Computed values

crystal	space group	functional	remark	result
LaYAl₂O₆	P4/mmm	DFT-PBE	-	unit-cell volume (Z = 1) 106.5 Å³
WPt₂Cu	Pmmm	PET-MAD-S 1.6 (machine-learned potential)	-	volume of the unit cell 58.09 Å³; number of atoms in the cell 4
YMnNiGe2	F222	hybrid DFT (HSE06)	doubtful	cell volume V (20 atoms) 344.2 Å³; volume per atom 17.21 Å³
bcc cobalt	-	DFT (LDA)	-	unit cell volume (2 atoms) 20.51 Å³; volume per atom 10.25 Å³
chromium diboride	P6₃/mmc	DFT-PBE	-	volume of the unit cell (12 atoms) 94.21 Å³
ZrMoN₂	P-3m1	PET-OMAD-S (machine-learned potential)	-	volume of the conventional unit cell 43.33 Å³; number of formula units Z 1
Na₃CuO₃	P4₂/mnm	DFT (r2SCAN)	-	conventional cell volume (Z = 4) 368.2 Å³
Li₇TaO₆	R3	DFT-PBEsol	-	unit cell volume (hexagonal axes) 385.7 Å³; number of atoms in the cell 42; volume per atom 9.183 Å³
InBN2	P3m1	DFT-PBEsol	-	unit cell volume 41.60 Å³; number of formula units Z 1
Rh₂AlSi	Cmcm	DFT (r2SCAN)	-	unit cell volume (16 atoms) 215.0 Å³
diniobium carbide	P-3m1	r²SCAN+D4	-	unit cell volume (Z = 1) 42.15 Å³
BaAu₂SiSeS₃	P1	r²SCAN+rVV10	-	unit cell volume (8 atoms) 198.1 Å³